Calculated properties

Within r²SCAN, CoPt5 [C2/m] is found to have a states at Fermi level with spin-orbit coupling of 0.78 per eV per atom and a cohesive energy with spin-orbit coupling of 5.14 eV/atom.
Within r²SCAN, V4AuSiC2 [P-6m2] is found to have a states at Fermi level with spin-orbit coupling of 0.59 per eV per atom.
Ti3NiPt2 [Cmmm] was studied in r²SCAN, where its states at Fermi level with spin-orbit coupling equals 0.69 per eV per atom and its cohesive energy with spin-orbit coupling equals 5.57 eV/atom.
YbIrSi [Pnma] was studied in r²SCAN, where its states at Fermi level with spin-orbit coupling equals 2.13 per eV per atom.
Within r2SCAN+rVV10, CaSb2 [P21/m] is found to have a states at Fermi level with spin-orbit coupling of 0.20 per eV per atom.
Within r²SCAN, HfNbCN [R3m] is found to have a states at Fermi level with spin-orbit coupling of 0.34 per eV per atom and a cohesive energy with spin-orbit coupling of 7.43 eV/atom.
Within r²SCAN, La2Rh3CuSn4 [P-4m2] is found to have a states at Fermi level with spin-orbit coupling of 0.67 per eV per atom.
Pt3Au2Ga8 [Cmmm] was studied in r²SCAN, where its states at Fermi level with spin-orbit coupling equals 0.31 per eV per atom.